Computed values

DD-RSH-CAM run on Ga₇BN₈ [Cm, no. 8], N antisite on the Ga site, crystallographic site 4b, atomic coordinates (0.27, 0.25, 0.51) (remark: further charges may be stable) finished: relaxation energy (hole capture at charge 0) = 0.63 eV, mean phonon energy (hole capture at charge 0) = 71 meV, lower bound on the Huang Rhys factor (hole capture at charge 0) = 8.9